Formula	Symmetry	Theory	Result
BaCu9Zn4	I4/mcm	DFT (r2SCAN)	phonon-limited resistivity at room temperature along the most conductive direction (r2SCAN) 12.01 uOhm cm; resistivity ratio of the least conductive to the most conductive direction at the r2SCAN level 1.27; electrical resistivity due to phonon scattering at 77 K, calculated with Ziman's formula and the r2SCAN functional 2.53 uOhm cm; phonon-limited (1/ρ)(dρ/dT) at room temperature from r2SCAN 0.353 % per K; Drude momentum relaxation time at room temperature calculated with r²SCAN 12.4 fs; unscreened plasma frequency ωp from the r²SCAN functional 5.31 eV
Zr3ZnO	Cmcm	DFT (r2SCAN)	phonon-limited resistivity at room temperature along the most conductive direction (r2SCAN) 28.18 uOhm cm
DyCd	Pm-3m	DFT (r2SCAN)	phonon-limited resistivity at room temperature along the most conductive direction (r2SCAN) 36.09 uOhm cm
SmAgBi2	P4/nmm	DFT (r2SCAN)	phonon-limited resistivity at room temperature along the most conductive direction (r2SCAN) 17.20 uOhm cm; resistivity ratio of the least conductive to the most conductive direction at the r2SCAN level 3.47; electrical resistivity due to phonon scattering at 77 K, calculated with Ziman's formula and the r2SCAN functional 4.93 uOhm cm; phonon-limited (1/ρ)(dρ/dT) at room temperature from r2SCAN 0.341 % per K; Drude momentum relaxation time at room temperature calculated with r²SCAN 9.4 fs; unscreened plasma frequency ωp from the r²SCAN functional 4.80 eV
BaLa3Se4	P63/mmc	DFT (r2SCAN)	phonon-limited resistivity at room temperature along the most conductive direction (r2SCAN) 36.27 uOhm cm